Crystal, Space group, System, Theory, Remark, net magnetization [μ_B/atom]
rhombohedral FrRuCl6, R-3m, -, r²SCAN+rVV10, -, 0.0
monoclinic NiFeS4, P2_1/c, -, DFT-r2SCAN, -, 0.0
orthorhombic Ba3Cd2In3, Cmcm, -, r²SCAN+rVV10, the magnetic order is undecided, 0.1
triclinic TiBrCl2, P1, -, HSE06+D3(BJ), -, 0.2
beta-GeS2, -, -, r²SCAN+rVV10, -, 0.0
tetragonal NbRu2Fe, P4/mmm, "(110) surface, 11.0 Å film", DFT (LDA), -, 0.9
triclinic RaSrEuBiO6, P-1, -, DFT-r2SCAN, -, 0.6
CrIr3, Pm-3m, -, DFT-r2SCAN, -, 0.3
tetragonal CrFePt6, P4/mmm, 1 + 1 superlattice, MS-B86bl, -, 0.9
tetragonal Rb2CrF5, P4/mmm, "+4.5% biaxial strain in the (001) plane, other dimensions held", DFT-HSE06, -, 0.0
tetragonal TiMn2Mg, P4/mmm, -, WC, doubtful, 0.9
tetragonal Ba8AuBi5, I-4, -, r²SCAN+rVV10, -, 0.0